First-principles data

## trigonal KH$_3$PO$_4$Cl (P3, no. 143)
r2SCAN results
cell volume: 130.8 Å³
number of formula units Z: 1

## trigonal SrCaAg$_2$P$_2$ (P$\bar{3}$m1, no. 164)
PET-MAD-S 1.6 (machine-learned potential) results
cell volume: 132.3 Å³
number of formula units Z: 1
volume per atom: 22.04 Å³

## rhombohedral HfZr$_3$S$_6$Se$_2$ (R$\bar{3}$m, no. 166)
MACE-MPA-0+D3(BJ) (machine-learned potential) results
cell volume (hexagonal axes, 36 atoms): 836.6 Å³

## monoclinic Ti$_4$AlSn (C2/m, no. 12)
PET-OMAD-S (machine-learned potential) results
cell volume: 204.9 Å³
number of formula units Z: 2
volume per atom: 17.07 Å³

## cubic Au (gold) (Im$\bar{3}$m, no. 229)
PW91 results
cell volume: 36.20 Å³
number of atoms in the cell: 2

## tetragonal ThMo$_2$O$_8$ (thorium molybdate) (P4/nnc, no. 126)
r2SCAN results
cell volume (22 atoms): 400.2 Å³

## tetragonal Sr$_2$CoN$_2$ (I4/mmm, no. 139)
r2SCAN results
cell volume (10 atoms): 185.4 Å³

## trigonal CaMg$_2$Sb$_2$ (P$\bar{3}$m1, no. 164)
LDA results
cell volume: 135.3 Å³
number of formula units Z: 1

## LiSc5S8 (F-43m)
r2SCAN results
cell volume: 1217 Å³
number of formula units Z: 4
volume per atom: 21.73 Å³

## orthorhombic YCuSi$_2$ (Cmcm, no. 63)
r2SCAN results
cell volume (16 atoms): 269.4 Å³
volume per atom: 16.84 Å³

## BaRh2Cd (Pmmn)
PBEsol results
cell volume (Z = 2): 196.8 Å³

## tetragonal CsMg$_4$P$_3$ (P4/mmm, no. 123)
r2SCAN results
cell volume (8 atoms): 202.0 Å³

## orthorhombic ScY$_2$N$_3$ (Immm, no. 71)
PBEsol results
cell volume: 159.4 Å³
number of atoms in the cell: 12

## tetragonal CoAu$_2$Ni$_2$ (I4mm, no. 107)
PBEsol results
cell volume: 131.1 Å³
number of formula units Z: 2
volume per atom: 13.11 Å³

## rhombohedral In$_2$O$_3$ (indium sesquioxide) (R$\bar{3}$, no. 148)
MACE-MPA-0 (machine-learned potential) results
cell volume (hexagonal axes): 421.7 Å³
number of formula units Z: 6

## tetragonal SrCuF$_4$ (I4/mcm, no. 140)
r2SCAN results
cell volume: 339.4 Å³
number of formula units Z: 4
volume per atom: 14.14 Å³

## tetragonal Cs$_3$RbS$_2$ (P$\bar{4}$m2, no. 115)
PBEsol results
cell volume: 250.7 Å³
number of formula units Z: 1
volume per atom: 41.79 Å³

## orthorhombic Ca$_2$AlSi (Amm2, no. 38)
LDA results
cell volume (Z = 2): 196.7 Å³

## AlB2-type tantalum diboride
MACE-MPA-0 (machine-learned potential) results
cell volume (Z = 1): 27.66 Å³

## tetragonal TlO (P4mm, no. 99)
rev-vdW-DF2 results
cell volume: 83.12 Å³
number of formula units Z: 2

## alpha-dicobalt silicide
r2SCAN results
cell volume: 125.3 Å³
number of formula units Z: 4

## rhombohedral Li$_2$TaNbO$_6$ (R3, no. 146)
vdW-DF-C09 results
cell volume (hexagonal axes): 317.3 Å³
number of atoms in the cell: 30

## cubic Sr$_3$PbS$_4$ (Pm$\bar{3}$m, no. 221)
PBE results
cell volume: 220.7 Å³
number of atoms in the cell: 8

## orthorhombic GeSi$_3$ (Pmmn, no. 59)
HSE06 results
cell volume: 165.8 Å³
number of formula units Z: 2